compound & symmetry & theory & result \\
\hline
Cs$_{2}$LiPO$_{4}$ & Cmc2$_{1}$, no. 36 & DFT-r2SCAN & ⟨q$_{Bader}$⟩(Cs) 0.87 e; ⟨q$_{Bader}$⟩(Li) 0.90 e; ⟨q$_{Bader}$⟩(P) 3.84 e; ⟨q$_{Bader}$⟩(O) -1.62 e \\
Zn8In & I4/mmm & DFT-r2SCAN & ⟨q$_{Bader}$⟩(Zn) -0.01 e; ⟨q$_{Bader}$⟩(In) 0.05 e \\